Simulation summary

- Co3MnSc2 (P-3m1), lattice fixed to that of Sc2MnRh3: mBEEF density of states within about 0.2 eV of the Fermi level 0.800 states/eV per atom, spin polarisation near the Fermi level -48.90 %, largest spin moment on one atom 3.665 μB